Q: What does PET-MAD-S 1.6 (machine-learned potential) give for hexagonal LaB<sub>4</sub>C<sub>4</sub> (space group P-6m2, hexagonal) ((0001) in-plane biaxial strain of +2.4%, no out-of-plane cell relaxation)?
A: The strain energy per atom is 23.06 meV/atom and the average in-plane stress (tensile positive) is 11.31 GPa.

Q: What does hybrid DFT (HSE06) give for Pb substituting for Ga (site 4 of 4) in Ga2Al2AsSb3 (space group Pm) (1 in 8) (remark: doubtful: it includes the strain energy of another functional's geometry)?
A: The substitutional energy is 1.66 eV.

Q: What does r2SCAN + SOC give for tetragonal ordered CuIn<sub>0.5</sub>Al<sub>0.5</sub>S<sub>2</sub> (space group I-4, tetragonal) (remark: The undoped crystal's own electrons and holes change the coefficient by 10 μV/K or more up to 10¹⁸ per cm³ at 900 K, and the second set's often at heavier doping and lower temperature too. Those values hang on the gap, and on giving electrons and holes the same relaxation time. r2SCAN usually makes a gap too narrow. HSE06 gives these bands a gap of 2.06 eV)?
A: The intrinsic σ/τ along the a axis at 900 K is 0.0084 ×10¹⁸ per Ω m s and the c-axis electrical conductivity per relaxation time σ/τ of the undoped material at 900 K is 0.0077 ×10¹⁸ per Ω m s.

Task: estimate the DFT (r2SCAN) result for orthorhombic Sc-Hf-Rh compound Sc<sub>3</sub>HfRh<sub>2</sub> (space group Pmc2<sub>1</sub>, orthorhombic).
Answer: EFG V<sub>zz</sub> (Hf) -6.21 ×10²¹ V/m², asymmetry parameter of the electric field gradient at Hf 0.41, Hf NQCC (absolute value) 506 MHz and Hf NQR frequency ν<sub>NQR</sub> (highest line) 107 MHz

Q: What does r2SCAN+rVV10 give for Fm-3m CaF2(110) on Cmcm DyCl3(010), fit 2?
A: The work of interfacial separation is 0.227 J/m^2, the closest atomic contact across the interface is 2.91 Å and the dipole potential step across the interface is 0.121 eV.

Q: What does DFT (r2SCAN) give for ZnRuSbO6 (space group P42nm) (at 300 K)?
A: The lattice thermal conductivity is 13 W/(m K), the κ<sub>L</sub> (isotopically pure) is 14 W/(m K), the phonon thermal conductivity κ<sub>ph</sub> in grains of size 100 nm is 8.0 W/(m K), the lattice contribution to the thermal diffusivity is 4.7 mm²/s, the volumetric heat capacity at constant volume is 2.81 MJ/(m³ K) and the anharmonic phonon line width in % of frequency (heat-capacity-weighted average) is 1.5.

Q: What does DFT (r2SCAN) give for SrLaIn (space group P3m1)?
A: The Fermi-level DOS projected onto Sr 4d orbitals (per eV per Sr atom) is 0.10, the Fermi-level DOS projected onto La 5d orbitals (per eV per La atom) is 0.18, the Fermi-level DOS projected onto La 4f orbitals (per eV per La atom) is 0.033, the Fermi-level DOS projected onto In 5s orbitals (per eV per In atom) is 0.008 and the Fermi-level DOS projected onto In 5p orbitals (per eV per In atom) is 0.24.

Q: What does r2SCAN + SOC give for barberiite (NH<sub>4</sub>BF<sub>4</sub>)?
A: The r²SCAN bandgap including SOC is 8.78 eV.

Task: estimate the r2SCAN with HSE06 band edges result for V<sub>Ga</sub> in orthorhombic gallium aluminum nitride (Ga<sub>2</sub>AlN<sub>3</sub>) (space group Imm2, orthorhombic).
Answer: transition level (+/3+) above E<sub>v</sub> 0.66 eV, transition level (+/3+) below E<sub>c</sub> 3.11 eV, donor level (0/+) above E<sub>v</sub> 0.82 eV, donor level (0/+) below E<sub>c</sub> 2.95 eV, acceptor level (-/0) above E<sub>v</sub> 1.84 eV and acceptor level (-/0) below E<sub>c</sub> 1.93 eV

Task: estimate the DFT (r2SCAN) result for tetragonal Ba-Au-In compound Ba<sub>5</sub>AuIn<sub>4</sub> (space group P4/mmm, tetragonal).
Answer: L* (CIELAB colour) 83, a* value -3, CIELAB b* (+ yellow, − blue) 5 and CIELAB chroma C* 6

Task: estimate the PET-OMat-S (machine-learned potential) result for cubic Co-Cu compound CoCu<sub>7</sub> (space group Fm-3m, cubic) (remark: not the ground state).
Answer: bulk modulus 147 GPa

Q: What does DFT (r2SCAN) give for Ti3Pd4 (space group I4/mmm)?
A: The net spin moment is 0.00 Bohr magnetons per atom.

Task: estimate the DFT (r2SCAN) result for monoclinic Sr-Ca-Pt compound Sr<sub>2</sub>Ca<sub>3</sub>Pt<sub>2</sub> (space group C2/m, monoclinic).
Answer: 11 component of the elastic stiffness tensor in Voigt notation 35.3 GPa, 12 component of the elastic stiffness tensor in Voigt notation 27.4 GPa, 13 component of the elastic stiffness tensor in Voigt notation 18.1 GPa, 22 component of the elastic stiffness tensor in Voigt notation 63.0 GPa, 23 component of the elastic stiffness tensor in Voigt notation 25.0 GPa and 33 component of the elastic stiffness tensor in Voigt notation 48.0 GPa

Q: What does DFT (r2SCAN) give for tetragonal lanthanum iron cobalt carbide (LaFeCoC<sub>2</sub>) (space group I-4m2, tetragonal)?
A: The ⟨ε<sub>2</sub>^inter⟩ (800–2500 nm) is 29.

Q: What does r2SCAN+rVV10 with HSE06 band edges give for V<sub>Se</sub> in triclinic ordered Sb<sub>2</sub>Se<sub>2.625</sub>S<sub>0.375</sub> (space group P-1, triclinic) (on the 2i (0.39, 0.7, 0.71) site) (remark: further charges may be stable)?
A: The transition level (0/2+) above E<sub>v</sub> is 0.80 eV and the transition level (0/2+) below E<sub>c</sub> is 0.67 eV.

Task: estimate the DFT (r2SCAN) result for hexagonal Ca-Pd-Ag compound Ca<sub>3</sub>Pd<sub>2</sub>Ag<sub>3</sub> (space group P-62m, hexagonal).
Answer: cell volume per atom 22.3 Å^3/atom

Task: estimate the DFT (r2SCAN) result for monoclinic Ru<sub>2</sub>Sc<sub>2</sub>Si<sub>2</sub>C (space group C2/m, monoclinic).
Answer: Bader partial charge averaged over Sc sites 1.64 e, Bader partial charge averaged over Ru sites -0.90 e, Bader partial charge averaged over Si sites -0.11 e and Bader partial charge averaged over C sites -1.25 e

Q: What does r2SCAN+rVV10 give for orthorhombic CdHgAsBr (space group Pmma, orthorhombic)?
A: The highest phonon frequency ω<sub>max</sub> is 253 1/cm and the zone-center wavenumber ν<sub>LO</sub> of the highest longitudinal mode is 253 1/cm.

Task: estimate the r2SCAN+U result for tetragonal InFeTeO<sub>6</sub> (space group P4<sub>2</sub>nm, tetragonal).
Answer: hull distance 25 meV/atom, crystallographic density D<sub>x</sub> 6.28 g/cm3 and ΔH<sub>f</sub> (incl. SOC) -1.560 eV atom⁻¹

Q: What does DFT (r2SCAN) give for rock salt boron phosphide?
A: The bulk modulus is 160 GPa.
In the lab, BP (F-43m) shows a bulk modulus of 169 GPa.

Q: What does DFT (r2SCAN) give for KTl2F8 (space group C2/m)?
A: The hull distance is 19 meV/atom, the cohesion energy is 3.14 eV atom⁻¹, the crystallographic density D<sub>x</sub> is 6.47 g/cm3 and the ΔH<sub>f</sub> (incl. SOC) is -2.023 eV atom⁻¹.

Task: estimate the DFT (r2SCAN) result for CuAgZnGa (space group P4mm).
Answer: ε″ (interband, 3 eV) 6.2 and ε″ (interband, 5 eV) 5.4

Q: What does DFT (r2SCAN) give for orthorhombic Ca-La-Ni-Pd compound CaLaNiPd (space group Amm2, orthorhombic)?
A: The Drude plasma energy ħΩ_p is 3.79 eV, the RMS Fermi velocity is 4.79 ×10⁵ m/s, the figure of merit ρ<sub>0λ</sub> is 17.2 ×10⁻¹⁶ Ω m², the ħω_p,min is 3.40 eV, the highest plasma frequency ω<sub>p</sub> in any direction is 4.09 eV and the ρ<sub>0λ</sub> along the best axis is 15.5 ×10⁻¹⁶ Ω m².

Q: What does r2SCAN+rVV10 give for MoSb (space group P4/nmm)?
A: The unscreened Drude ħω_p is 4.45 eV, the minimum Drude plasma frequency over polarization directions is 1.42 eV, the lowest plasmon energy ħω_pl is 18.88 eV, the solar absorptance at zero transmittance is 44 %, the light transmittance τ<sub>v</sub> of a 10 nm layer is 15 % and the energy width ΔE of the hyperbolic window is 0.43 eV.